## TlPbGeO3F in P-6m2
HSE06 hybrid DFT results
volume of the conventional unit cell (Z = 1): 142.1 Å³

## Zr3CN2 in Immm
DFT (PBE) results
volume of the unit cell: 149.5 Å³
number of formula units Z: 2

## Cu5O8 in F-43m
r2SCAN meta-GGA results
remark: doubtful
cell volume V (Z = 4): 544.5 Å³

## WRu3O8 in Cmmm
revPBE results
unit cell volume: 266.6 Å³
number of atoms in the cell: 24
volume per atom: 11.11 Å³

## tetragonal KNbO3
SevenNet-l3i5 (machine-learned potential) results
unit cell volume (Z = 1): 68.30 Å³
volume per atom: 13.66 Å³

## Fe2AsO5 in C2/c
PBE+U results
volume of the unit cell: 400.6 Å³
number of formula units Z: 4
volume per atom: 12.52 Å³

## Zn5CdTe6 in P31m
DFT (PBEsol) results
conventional cell volume (12 atoms): 346.3 Å³

## Ni5AlSe2 in I4/mmm
r2SCAN+rVV10 results
cell volume: 229.5 Å³
number of formula units Z: 2

## K2Al2O(PO4)2 in P-1
r2SCAN meta-GGA results
unit cell volume (15 atoms): 220.8 Å³

## Li2TiMoO6 in R-3
PBEsol+U results
unit cell volume (hexagonal axes): 302.6 Å³
number of atoms in the cell: 30

## AuPdNi2 in I-4m2
EAM (force field) results
cell volume V: 108.9 Å³
number of atoms in the cell: 8
volume per atom: 13.61 Å³

## W2O5 in C2/c
r2SCAN+U results
volume of the unit cell (Z = 4): 329.0 Å³
volume per atom: 11.75 Å³

## YVOSe2 in C2/m
HISS results
unit cell volume (Z = 4): 359.6 Å³
volume per atom: 17.98 Å³

## Co5Ni3Pt7 in I4mm
r2SCAN meta-GGA results
unit cell volume: 392.4 Å³
number of formula units Z: 2
volume per atom: 13.08 Å³

## ZrPd2 in Fmmm
DFT (PBEsol) results
conventional cell volume (12 atoms): 200.9 Å³
volume per atom: 16.74 Å³

## TiSn2GeO8 in P-1
rigid-ion Morse (force field) results
volume of the conventional unit cell (Z = 1): 130.8 Å³

## W2V2STe7 in P3m1
rev-vdW-DF2 results
volume of the unit cell (12 atoms): 290.5 Å³
volume per atom: 24.21 Å³

## Y2CoCu in P21/m
r2SCAN meta-GGA results
cell volume: 169.6 Å³
number of atoms in the cell: 8

## Co5Ga6 in Immm
r2SCAN meta-GGA results
volume of the conventional unit cell (22 atoms): 269.5 Å³
volume per atom: 12.25 Å³

## In3Ga2P2As3 in R3m
rev-vdW-DF2 results
unit-cell volume (hexagonal axes): 781.0 Å³
number of atoms in the cell: 30

## Si-I
r2SCAN meta-GGA results
unit cell volume (8 atoms): 161.4 Å³

## RbKAgO(NO3) in P2
r2SCAN meta-GGA results
conventional cell volume (32 atoms): 599.7 Å³

## V3CrGa2N2 in P3m1
r2SCAN meta-GGA results
volume of the unit cell: 93.36 Å³
number of formula units Z: 1

## Mg4TaNbN6 in C2
DFT (PBEsol) results
unit cell volume (24 atoms): 292.7 Å³